DFT results

XA-type Fe₂CoSi was studied in PBEsol, where its mean E_vac for a set of vacancies equals 1.04 eV.
hexagonal Mn₃Ge was studied in r2SCAN, where its shear modulus μ equals 61 GPa.
Within PBEsol, tetragonal Hf₃RhCu₂ (space group P4/mmm) is found to have a wavenumber of the lowest-lying optical phonon at the Brillouin zone centre (negative if imaginary) of 59.32 1/cm.
Within HSE06, orthorhombic TlCuZrSe₂S (space group Cmcm) is found to have a calculated Eg of 1.23 eV.
The inner-shell 2p electrons of Al atoms in gamma2-Cr₅Al₈ (reference: aluminium, in space group 225) was studied in r2SCAN, where its binding energy EB (EF = 0) equals 72.42 eV, its core-level shift equals -0.28 eV, its initial-state term of the binding energy shift ΔEB equals -0.43 eV and its final-state screening contribution to the chemical shift equals 0.15 eV.
tetragonal FeWO₄Cl (space group P4/nmm) was studied in r2SCAN+U+rVV10, where its electron density-of-states effective mass equals 14 m_e, its NC (300 K) equals 1.3e+21 cm^-3, its CB1–CB2 separation within the CBM spin channel equals 0.00 eV, its mh* equals 5.4 m_e, its DOS effective mass m*_DOS (holes) equals 8.0 m_e and its 300 K effective density of valence-band states NV equals 5.6e+20 cm^-3.
La2FeIr3P4 (space group P-4m2) was studied in r2SCAN, where its paramagnetic Curie–Weiss temperature equals -508 K.
Within r2SCAN with HSE06 band edges, a Cl substitutional on S in hexagonal Ga₂S₃ (space group P6₁) (site 6a: 0.01 0.67 0.71) is found to have a number of unpaired electrons (q = +1) of 0.00, a number of unpaired electrons (q = 0) of 1 and a number of unpaired electrons (q = -1) of 0.00.
Within r2SCAN, tetragonal TiTe₃ (space group P4/mmm) (constrained to the SnTe₃ lattice) is found to have a mean distance to the closest neighbouring atom of 3.166 Å and a Ti-site bond length averaged over the 6 nearest neighbours of 3.186 Å.
NaTl2InCl6 (space group P21/c) was studied in HSE06, where its calculated direct gap Eg^dir equals 4.29 eV, its calculated Eg^SOC equals 4.19 eV and its calculated direct gap Eg,dir with spin-orbit coupling included equals 4.27 eV.
Within PBEsol+DMFT, Nb6Co5Cu (space group Immm) is found to have a highest long-lived on-site d-electron moment in the paramagnetic (PM) phase of 0.933 Bohr magnetons, a largest instantaneous d-shell magnetic moment of 1.766 Bohr magnetons and a mass enhancement factor of 2.272.
Within r2SCAN, trigonal Sc₂In₂N₃ (space group P3̄m1) (NM calculation) is found to have a cell volume per atom of 16.5 Å³ per atom.
rhombohedral NH₄Be₂(BO₃)F₂ (space group R3) was studied in r2SCAN+rVV10, where its rms displacement of N along c at 298 K equals 0.144 Å, its 298 K rms displacement ⟨u_⊥c²⟩^(1/2) of nitrogen atoms equals 0.125 Å, its rms displacement of H along c at 298 K equals 0.228 Å, its 298 K rms displacement ⟨u_⊥c²⟩^(1/2) of hydrogen atoms equals 0.215 Å, its rms displacement of Be along c at 298 K equals 0.121 Å and its 298 K rms displacement ⟨u_⊥c²⟩^(1/2) of beryllium atoms equals 0.075 Å.
Cu2ZnIn2S5 (space group Cm) was studied in HSE06, where its cell volume per atom equals 21.2 Å³ per atom.
Within r2SCAN+U, triclinic ZnV₃O₇ (space group P1̄) (temperature: 300 K) is found to have a lattice contribution to the thermal conductivity along a within one grain of size 100 nm of 1.8 W/m·K, a κL along b in a single 100 nm grain of 1.7 W/m·K and a c-axis lattice thermal conductivity of a single 100 nm grain of 1.8 W/m·K.
Within r2SCAN+U, rhombohedral BaNi₃V₂O₈(OH)₂ (space group R3̄m) is found to have a me* of 12.00 m_e.
Within PBEsol, rhombohedral In₄Ga₂AlP₇ (space group R3m) ([11̄00] axis strained uniaxially by -0.5%) is found to have a me* of 0.10 m_e.
tetragonal YAgTe₂ (space group P4̄2₁m) was studied in HSE06, where its calculated direct gap Eg^dir equals 1.49 eV.
the Zn₀.₃₁₂₅Mg₀.₆₈₇₅Se₀.₈₇₅Te₀.₁₂₅–Cd₀.₉₃₇₅Mg₀.₀₆₂₅S heterointerface on InP(110) was studied in HSE06 + SOC, where its conduction band discontinuity ΔEc (positive if higher in Cd₀.₉₃₇₅Mg₀.₀₆₂₅S) equals -0.903 eV, its valence band discontinuity ΔEv (positive if higher in Zn₀.₃₁₂₅Mg₀.₆₈₇₅Se₀.₈₇₅Te₀.₁₂₅) equals 0.372 eV, its calculated energy gap of Zn₀.₃₁₂₅Mg₀.₆₈₇₅Se₀.₈₇₅Te₀.₁₂₅ equals 2.720 eV and its calculated energy gap of Cd₀.₉₃₇₅Mg₀.₀₆₂₅S equals 2.189 eV.
Within r2SCAN, orthorhombic Cu₂Ge (space group Pnma) is found to have a 3d orbital population per Cu atom (occupied states) of 9.7, a barycentre of the filled part of the Cu 3d band referenced to the Fermi energy of -3.49 eV, a 4s orbital population per Ge atom (occupied states) of 1.6, a barycentre of the filled part of the Ge 4s band referenced to the Fermi energy of -8.79 eV, a 4p orbital population per Ge atom (occupied states) of 3.2 and a barycentre of the filled part of the Ge 4p band referenced to the Fermi energy of -4.15 eV.
Within r2SCAN, rhombohedral FrYSe₂ (space group R3̄m) is found to have a wavenumber of the lowest-lying optical phonon at the Brillouin zone centre (negative if imaginary) of 47.50 1/cm, a mean high-frequency relative permittivity of 5.152, a directionally averaged long-wavelength refractive index of 2.270 and a ne − no of -0.121.
Within r2SCAN, SrLaMg2Ni (space group P4/mmm) is found to have a mean Bader basin volume V_Bader of Sr of 26.0 Å^3, a mean Bader basin volume V_Bader of La of 31.2 Å^3, a mean Bader basin volume V_Bader of Mg of 19.4 Å^3 and a mean Bader basin volume V_Bader of Ni of 46.2 Å^3.
tetragonal CS₂ (space group P4₂/mnm) (at 1 gigapascals) was studied in r2SCAN+rVV10, where its calculated minimum direct band gap equals 2.852 eV.
Na2UPo3 (space group C2/m) was studied in r2SCAN+rVV10, where its 6d orbital population per U atom (occupied states) equals 2.3, its barycentre of the filled part of the U 6d band referenced to the Fermi energy equals -2.89 eV, its 5f orbital population per U atom (occupied states) equals 2.9, its barycentre of the filled part of the U 5f band referenced to the Fermi energy equals -0.74 eV, its 6p orbital population per Po atom (occupied states) equals 4.6 and its barycentre of the filled part of the Po 6p band referenced to the Fermi energy equals -1.92 eV.